First-principles data

Within r2SCAN+U, Rb3HgNi2F9 in P-3m1 is found to have a shortest Ni–F bond length of 2.00 angstrom, a shortest Hg–F bond length of 2.28 angstrom and a shortest Rb–F bond length of 2.95 angstrom.

Within r2SCAN+rVV10, HfTeSe4 in C2/m, No. 12 is found to have a stiffness matrix element C11 of 38.6 GPa, a stiffness matrix element C12 of 9.1 GPa, a stiffness matrix element C13 of 27.3 GPa, a stiffness matrix element C22 of 109 GPa, a stiffness matrix element C23 of 24.3 GPa and a stiffness matrix element C33 of 74.7 GPa.

B-tantala (at 600 K) was studied in r2SCAN meta-GGA, where its lattice thermal conductivity equals 4.6 W/m-K, its lattice thermal conductivity κl in the absence of isotopic disorder equals 4.6 W/m-K, its κL at 100 nm grain size equals 3.6 W/m-K, its phonon thermal diffusivity Dph equals 1.5 mm²/s, its volumetric heat capacity at constant volume equals 3.17 MJ/(m³ K) and its heat-capacity-weighted mean anharmonic linewidth relative to frequency (%) equals 4.0.

InSeF in P63mc, No. 186 was studied in DFT (PBEsol) (remark: doubtful: the cell is unstable against strain in DFT), where its C11 equals 70.61 GPa, its C12 equals 104.2 GPa, its C13 equals 58.37 GPa, its C33 equals 113.1 GPa and its C44 equals 26.14 GPa.